Formula; Space group; Functional; Interband ε2 (3 eV); Interband ε2 (5 eV)
CeMg₂P₂ (cerium magnesium phosphide); P3̄m1; r2SCAN; 7.4; 12